Simulation summary

r2SCAN+rVV10 gives amorphous ZrO2-Y2O3 (molar ratio 78:22) (remark: a learned potential made the glass) an electronic dielectric constant of 4.47 and a static relative permittivity of 23.5.

r2SCAN predicts that CaPt2Ge2 [P4/nmm] has a Ca 3d contribution to N(EF) in states per eV per Ca atom of 0.31, a Pt 5d contribution to N(EF) in states per eV per Pt atom of 0.35, a Ge 4s contribution to N(EF) in states per eV per Ge atom of 0.050 and a Ge 4p contribution to N(EF) in states per eV per Ge atom of 0.39.

r2SCAN with HSE06 band edges predicts that Li_{Sr} in SrGa2Si2O8 feldspar (remark: further charges may be stable) has a no. of unpaired electrons for defect charge 0 of 1 and a no. of unpaired electrons for defect charge -1 of 0.00.

r2SCAN+SOC gives electrons in BaSeF6 [R-3m] a maximum PF/τ at 300 K of 21 ×10¹⁰ W/(m K² s), a maximum PF/τ at 600 K of 33 ×10¹⁰ W/(m K² s) and a maximum PF/τ at 900 K of 36 ×10¹⁰ W/(m K² s).

r2SCAN+SOC predicts that orthorhombic BeSnCl4 [Pmn21, orthorhombic] has a spin splitting ΔEVB of 17 meV, a conduction-band spin splitting of 66 meV and a CB spin-splitting coefficient α of 0.38 eV Å.

r2SCAN+rVV10 gives rhombohedral CdGa4Sb4S [R3m, rhombohedral] an electron effective mass m* of 0.07 mₑ.

r2SCAN predicts that Rb2KCrH6 [Fm-3m] has a maximum sphere-projected spin moment of 2.17 Bohr magnetons.

HSE06 gives trigonal Cs2YScO4 [P-3m1, trigonal] a theoretical band gap of 3.99 eV.

r2SCAN+U predicts that monoclinic Ba2LaCrO6 [C2/m, monoclinic] has a logarithmic volume derivative of the magnetic moment of 0.71 and a bulk modulus of 133 GPa.

HSE06 predicts that c-Zr3N4 [I-43d] (remark: without LO-TO splitting) has an ω_max(Γ) of 687 1/cm.

r2SCAN+rVV10 shifted to the HSE06 gap predicts that triclinic C3H7O8Yb [P-1, triclinic] has a refractive index at 589 nm nearly normal to the ac plane of 1.48, an index of refraction at 589 nm for light polarized 5° from the c-axis of 1.48 and a refractive index at 589 nm in a direction 5° from the a axis of 1.66.

r2SCAN gives UCu5Al7 [Imm2] a density of 6.45 g/cc, a formation energy ΔEcp relative to the most competing phases of 1 meV atom⁻¹, an atomization energy per atom of 4.15 eV per atom and a density of states at the Fermi level of 0.33 per eV per atom.

a learned potential gives glassy As22Ge16S20.1Se32.9Si9 a density of 3.581 g/cc, an atomic number density ρ0 of 34.208 atoms/nm³ and a mean coordination number (MCN) of 2.721.

TASK predicts that rhombohedral GaAl6P4As3 [R3m, rhombohedral] has a mh* (harmonic average over directions) of 0.413 mₑ.

r2SCAN+rVV10 gives rhombohedral SrLa2P [R3m, rhombohedral] a L* of 66, a colour parameter a* of 4, a CIELAB b* (+ yellow, − blue) of 12 and a CIELAB chroma C* of 13.

r2SCAN predicts that cubic Ti6Ga2C [Fm-3m, cubic] (nonmagnetic calculation) has a density of 5.35 g/cc, an atomization energy per atom of 5.09 eV per atom and a density of states at the Fermi level of 2.087 per eV per atom.

PBEsol+DMFT at 600 K with a fixed double counting gives tetragonal Fe2Pd3CuAl6 [P4/mmm, tetragonal] (double counting: fixed, bands: pbesol, kelvin: 600) a DMFT magnetic-ion character of the band-edge states (lesser of the two edge values, 0 if there is no gap or a broad band defines it) of 0.00 %.

r2SCAN predicts that tetragonal BaLa2Zn3 [P4/mmm, tetragonal] has a shear modulus μ of 22.9 GPa, a Young's modulus of 57.5 GPa, a transverse contraction ratio of 0.25, a density of 5.91 g/cc, a bulk modulus of 38.9 GPa and a universal elastic anisotropy index of 0.25.

r2SCAN gives the (001) surface of CuV3O8 [P-1] (ending in O over O and V, from the bulk band edges) an E_vac − E_CBM of 6.93 eV.

HSE06 predicts that MgScInSiO6 [R3] has a density of 5.018 g/cc, an avg. NN distance rNN of 1.881 Å, a cell parameter a of 5.109 Å, a c-axis length of 13.53 Å and a mean bond length between the Sc site and its 6 nearest neighbours of 2.116 Å.

r2SCAN predicts that tetragonal BaCu6Ge2 [P4/mmm, tetragonal] has a real part ε1 of the complex permittivity for 633 nm light of -8.8 and a dielectric loss factor ε″ at 633 nm wavelength of 14.

r2SCAN+SOC predicts that hole transport in rhombohedral Bi2Sn3Se6 [R-3m, rhombohedral] (remark: The undoped crystal's own electrons and holes change the coefficient by 10 μV/K or more up to 10¹⁹ per cm³ at 300 K, up to 10²⁰ at 600 K and up to 10²⁰ at 900 K, and the second set's often at heavier doping and lower temperature too. Those values hang on the overlap, and on giving electrons and holes the same relaxation time. r2SCAN can close a real gap. HSE06 gives these bands a gap of 0.06 eV) has a Seebeck coefficient S at T = 900 K and doping concentration 1e+18 cm⁻³ of 85 μV/K, a Seebeck coefficient S at T = 900 K and doping concentration 1e+19 cm⁻³ of 90 μV/K, a Seebeck coefficient S at T = 900 K and doping concentration 1e+20 cm⁻³ of 125 μV/K and a Seebeck coefficient S at T = 900 K and doping concentration 1e+21 cm⁻³ of 90 μV/K.

r2SCAN+rVV10 predicts that glassy Si0.55Al0.45O1.775 (remark: a learned potential made the glass) has a density of 2.57 g/cc.

HSE06 gives CrSb2Se6 [R3] a mean density of states in a window of roughly ±0.2 eV centred on EF of 0.187 states/eV per atom, a spin polarization near the Fermi level of -15.52 % and a largest local magnetic moment (spin contribution) of 3.060 Bohr magnetons.

WC gives orthorhombic CaGe2Te3 [Immm, orthorhombic] a mh* (harmonic average over directions) of 0.112 mₑ.

r2SCAN predicts that monoclinic Sc2Pt4Ga3 [C2/m, monoclinic] has a principal EFG component Vzz at the Sc site of 4.79 ×10²¹ V/m², a (Vxx − Vyy)/Vzz at the Sc site of 0.01, a Sc NQCC (absolute value) of 25.5 MHz and a highest nuclear quadrupole resonance frequency of scandium of 5.46 MHz.

r2SCAN predicts that monoclinic Sc2MoC2 [C2/c, monoclinic] has a Sc 3d contribution to N(EF) in states per eV per Sc atom of 0.61, a Mo 4d contribution to N(EF) in states per eV per Mo atom of 0.69 and a C 2p contribution to N(EF) in states per eV per C atom of 0.14.

HSE06 predicts that Cl on O's site in amorphous ZnSnO3 (mean over sites) (remark: this method failed its lab check; a learned potential made the glass; often metastable) has a (+1/-1) transition level above the valence band of 2.84 eV and a (+1/-1) transition level below the conduction band of -0.31 eV.

r2SCAN+rVV10 gives glassy Si0.89Zr0.11O2 (remark: a learned potential made the glass; the cells have voids) a density of 2.48 g/cc.

r2SCAN+rVV10 with HSE06 band edges gives the F-43m ScPdSb(110)/Amm2 KNbO3(010) interface a valence band offset (ScPdSb relative to KNbO3) of 3.63 eV and a conduction band offset (ScPdSb relative to KNbO3) of 0.74 eV.

r2SCAN+rVV10 gives a Fm-3m Li3Sb(110)/Fm-3m Li2S(110) junction an interfacial work of separation of 0.515 J/m2, a shortest distance across the interface of 2.44 Å and an interfacial dipole shift of 0.722 eV.

r2SCAN predicts that SrSi8As3 [C2/m] has a magnetic moment per atom of 0.00 μB/atom.